Simulation summary

Formula	Symmetry	System	measured	Functional	Remark	Result
rhombohedral B6BaCo12	R-3m	-	-	DFT-r2SCAN	-	plasma frequency 2.52 eV; Fermi-surface rms average of vF 2.55 ×10⁵ m/s; resistivity–mean free path product (ρλ) 23.4 ×10⁻¹⁶ Ω m²; min. plasma freq. 2.05 eV; max. plasma freq. 2.73 eV; product of bulk resistivity and mean free path (ρ0λ) along the optimal axis 21.1 ×10⁻¹⁶ Ω m²
orthorhombic GaGePt2	Pmmn	-	-	DFT-r2SCAN	-	CIELAB lightness L* 79; CIELAB a* 1; CIELAB b* 4; C* 4
wurtzite GaAs	P63mc	+3% biaxial strain in the (11-20) plane	unstrained GaAs (F-43m): hole mass 0.5 m_e (298 K)	MS2	doubtful: the gap is so narrow that the bands may be inverted	orientationally averaged effective hole mass (harmonic average) 0.064 m_0
tetragonal AlCoRu	I4mm	-	-	DFT-PBEsol	without LO-TO splitting	maximum zone-center phonon frequency (no LO-TO splitting) 340 cm⁻¹
YMg7Cu5	Imm2	-	-	DFT-r2SCAN	-	ρλ product along the least favorable axis 19.4 ×10⁻¹⁶ Ω m²
monoclinic RhY2Zn	P2_1/m	-	-	DFT-r2SCAN	metallic, and in good metals electrons carry most of the heat	ratio of bulk modulus to shear modulus 3.89; longitudinal sound velocity 4.03 km/s; transverse acoustic velocity 1.77 km/s; Debye sound velocity vD 1.99 km/s; Debye temperature θD 211 K; minimal lattice thermal conductivity (k_min) 0.53 W m-1 K-1
tetragonal CrMoO6Si	P4_2nm	-	-	r2SCAN+U	-	average spin moment ms per Cr site including the moments it induces 3 μB; average spin moment ms per Mo site including the moments it induces 1 μB
tetragonal AlSnZr6	P4/mmm	-	-	DFT-r2SCAN	-	reflectance (λ = 450 nm) 56 %; reflectance (λ = 550 nm) 54 %; reflectance (λ = 633 nm) 54 %; reflectance (λ = 650 nm) 55 %
tetragonal Mo4RhV5	P4/mmm	(101) facet, 11.9 Å thin film	-	r2SCAN+SOC	-	workfunction 3.64 eV
Ag2HgSiS4	I-42m	Ag vacancy	-	r2SCAN with HSE06 band edges	-	transition level ε(-/0) measured from the VBM 0.09 eV; transition level ε(-/0) measured down from the CBM 1.44 eV
BiTaO4 (010) [Pnna]/LaBO3 (011) [Pnma]	-	-	-	r2SCAN+rVV10 with HSE06 band edges	-	ΔEv (film relative to the substrate) 0.691 eV; ΔEc (film relative to the substrate) -1.83 eV
tetragonal Ca2Pd3PtSb4	P-4m2	-	-	DFT-r2SCAN	-	absorptive part of the interband relative permittivity at 3 eV 8.8; absorptive part of the interband relative permittivity at 5 eV 7.5